First-principles data

SrPbSiO4 [P212121] by r²SCAN (remark: without LO-TO splitting) -> highest optical phonon frequency at Γ 957 cm^-1
LaYPt2Ga2 [P-3m1] by r²SCAN -> modulus of elasticity in shear 28.6 GPa, Young modulus 78.5 GPa, Poisson's ratio ν 0.37, theoretical density 9.87 g/cm3, bulk modulus of elasticity 92.5 GPa, universal anisotropy index A^U 0.65
Ba2RuO2Se2 [C2/m] by r²SCAN -> computed VBM–CBM gap 1.09 eV
Pb4CdSTe4 [R3m], +1.2% shear strain between [11-20] and [1-100] by PET-OMat-S (machine-learned potential) -> strain energy E_s 0.109 meV/atom, shear component of the stress tensor 0.078 GPa
La4Ni2Zn3 [P2/m] by r²SCAN -> formation energy -0.33 eV per atom
YScNpO6 [P-31c] by r²SCAN -> minimum neptunium–oxygen bond distance d_min 2.06 angstrom, minimum scandium–oxygen bond distance d_min 2.11 angstrom, minimum yttrium–oxygen bond distance d_min 2.31 angstrom
Hf4SiC2As [P-6m2] by r²SCAN -> elastic constant C11 295 GPa, elastic constant C12 84.4 GPa, elastic constant C13 124 GPa, elastic constant C33 319 GPa, elastic constant C44 139 GPa
MoSTe on InSe by r²SCAN+rVV10 -> adhesion energy 14.34 meV Å⁻², interface spacing 3.736 angstrom, interface dipole barrier -0.089 eV
scandium aluminate perovskite, at 300 K by r²SCAN -> median mean free path of heat-carrying phonons 41 nm, median heat-carrier speed 5.0 km s⁻¹, median lifetime of heat-carrying phonons 7.1 ps
a-O66.67Zr33.33, Gd_Zr center by HSE06 (remark: this method failed its lab check; a learned potential made the glass) -> CTL standard deviation across sites, (0/-1), relative to E_VBM 0.20 eV
Ba2Al2Ge3 [C2/m] by r²SCAN -> CIE L* 70, CIE a* 2, colour coordinate b* -2, CIE 1976 a,b chroma 3
CuAl3P2Se2 [P-4m2] by r²SCAN -> single-axis rms displacement u_rms (Cu, 0 K) 0.053 angstrom, single-axis rms displacement u_rms (Al, 0 K) 0.052 angstrom, single-axis rms displacement u_rms (P, 0 K) 0.048 angstrom, single-axis rms displacement u_rms (Se, 0 K) 0.042 angstrom